First-principles data

| Compound | Space group | System | Method | Remark | Calculated band gap [eV] |
|---|---|---|---|---|---|
| RbTbSe2 | R-3m | - | DFT-PBE | 4f levels left out | 1.93 |
| BrCd2Cl4Li | P3m1, no. 156 | - | TASK | - | 4.69 |
| In4SSe3 | C2/m, no. 12 | 2D slab, 1L nanosheet | HSE06@PBE | - | 2.38 |
| CaMg2 | Fd-3m | - | DFT-r2SCAN | - | 0.00 |
| IO3 | - | 2D slab | DFT-PBE | - | 1.93 |
| BeCa2N4Y2 | I4/mmm, no. 139 | - | DFT-r2SCAN | - | 0.73 |
| Rh4Al3Zn | Im-3m | - | WC | - | 0.00 |
| β-GaNi | - | - | DFT (LDA) | - | 0.00 |